Computed values

crystal	functional	unit cell volume [Å³]	number of formula units Z
full-Heusler Fe$_2$VGa	r2SCAN	194.6	4